Computed values

| Compound | Space group | Functional | Result | experimental value |
|---|---|---|---|---|
| tetragonal Hf1 Mg2 Sc2 | I4/mmm, no. 139 | r²SCAN | energy above hull 0.0 meV/atom; cohesive energy 3.60 eV/atom; states at Fermi level 0.73 per eV per atom; unenhanced Sommerfeld coefficient 8.60 mJ/(mol K²); density 4.55 g/cm³; formation energy with spin-orbit coupling -0.036 eV/atom | - |
| tetragonal Ge1 Zr3 | P4_2/n, no. 86 | r²SCAN | energy above hull 8 meV/atom; cohesive energy 5.83 eV/atom; states at Fermi level 0.99 per eV per atom; unenhanced Sommerfeld coefficient 9.36 mJ/(mol K²); density 6.81 g/cm³ | - |
| tetragonal Fe2 O9 Rh1 Sr3 | P4/mmm, no. 123 | r2SCAN+U | energy above hull 26 meV/atom; states at Fermi level 0.19 per eV per atom; unenhanced Sommerfeld coefficient 6.6 mJ/(mol K²); density 5.86 g/cm³ | - |
| In2BiTe | R-3m | r2SCAN+rVV10 | energy above hull 48 meV/atom; cohesive energy 2.78 eV/atom; states at Fermi level 0.35 per eV per atom; unenhanced Sommerfeld coefficient 3.32 mJ/(mol K²); density 7.90 g/cm³; formation energy with spin-orbit coupling -0.200 eV/atom | - |
| orthorhombic In3 Mg4 | Immm, no. 71 | r²SCAN | energy above hull 9 meV/atom; cohesive energy 2.13 eV/atom; states at Fermi level 0.37 per eV per atom; unenhanced Sommerfeld coefficient 6.16 mJ/(mol K²); density 4.63 g/cm³ | - |
| hexagonal C2 In1 Nb4 P1 | P-6m2, no. 187 | r²SCAN | energy above hull 8 meV/atom; cohesive energy 6.56 eV/atom; states at Fermi level 0.46 per eV per atom; unenhanced Sommerfeld coefficient 8.64 mJ/(mol K²); density 7.60 g/cm³ | - |
| tetragonal Ca2 Ga10 Pd1 | I4/mmm, no. 139 | r²SCAN | energy above hull 0.0 meV/atom; cohesive energy 3.26 eV/atom; states at Fermi level 0.27 per eV per atom; unenhanced Sommerfeld coefficient 8.2 mJ/(mol K²); density 5.89 g/cm³ | - |
| tetragonal Ge2 La1 Nb1 Ta1 | I-4m2, no. 119 | r²SCAN | energy above hull 24 meV/atom; cohesive energy 5.85 eV/atom; states at Fermi level 0.33 per eV per atom; unenhanced Sommerfeld coefficient 3.85 mJ/(mol K²); density 8.91 g/cm³; formation energy with spin-orbit coupling -0.637 eV/atom | - |
| tetragonal Ag8 Ca1 | I4/mmm, no. 139 | r²SCAN | energy above hull 59 meV/atom; cohesive energy 2.83 eV/atom; states at Fermi level 0.37 per eV per atom; unenhanced Sommerfeld coefficient 7.83 mJ/(mol K²); density 8.98 g/cm³ | - |
| orthorhombic Cu1 La1 Si2 | Cmcm, no. 63 | r²SCAN | energy above hull 15 meV/atom; cohesive energy 4.94 eV/atom; states at Fermi level 0.26 per eV per atom; unenhanced Sommerfeld coefficient 2.44 mJ/(mol K²); density 5.73 g/cm³ | - |
| hexagonal Al7 Co5 Sc6 | P6_3/mcm, no. 193 | r²SCAN | energy above hull 0.0 meV/atom; cohesive energy 4.56 eV/atom; states at Fermi level 0.63 per eV per atom; unenhanced Sommerfeld coefficient 26.6 mJ/(mol K²); density 4.47 g/cm³ | - |
| monoclinic Al1 La1 Ni1 | C2/m, no. 12 | r²SCAN | energy above hull 0.0 meV/atom; cohesive energy 4.59 eV/atom; states at Fermi level 0.43 per eV per atom; unenhanced Sommerfeld coefficient 3.06 mJ/(mol K²); density 5.95 g/cm³ | Al1 La1 Ni1 (phase not stated): Sommerfeld coefficient 1.899 mJ/(mol K²) (heat capacity) |
| tetragonal Ir1 Rh4 Y5 | P4/mmm, no. 123 | r²SCAN | energy above hull 7 meV/atom; cohesive energy 5.82 eV/atom; states at Fermi level 0.40 per eV per atom; unenhanced Sommerfeld coefficient 9.4 mJ/(mol K²); density 8.73 g/cm³; formation energy with spin-orbit coupling -0.867 eV/atom | - |
| K2PaWO6 | Fm-3m | r²SCAN | energy above hull 64 meV/atom; cohesive energy 6.10 eV/atom; states at Fermi level 0.43 per eV per atom; unenhanced Sommerfeld coefficient 10.0 mJ/(mol K²); density 6.84 g/cm³; formation energy with spin-orbit coupling -2.801 eV/atom | - |
| hexagonal Ga2 Rh3 Y1 | P6/mmm, no. 191 | r²SCAN | energy above hull 16 meV/atom; cohesive energy 5.19 eV/atom; states at Fermi level 0.51 per eV per atom; unenhanced Sommerfeld coefficient 7.14 mJ/(mol K²); density 8.83 g/cm³ | - |
| Mg11In9Ga4 | Cmmm | r²SCAN | energy above hull 38 meV/atom; cohesive energy 2.26 eV/atom; states at Fermi level 0.34 per eV per atom; unenhanced Sommerfeld coefficient 19.0 mJ/(mol K²); density 5.04 g/cm³ | - |